Calculated properties

Compound; Space group; Method; Result
Zn3ScAlO6; R3m; DFT-r2SCAN; "magnitude of the Al quadrupole coupling constant 7.24 MHz; frequency of the uppermost Al NQR line 2.17 MHz"
EuZn; No. 221; DFT-r2SCAN; "volume-normalised absorption cross-section of a small spherical particle in water over 400–700 nm 22 μm²/μm³; volume-normalised absorption cross-section of a small spherical particle in water over 700–1350 nm 6.6 μm²/μm³"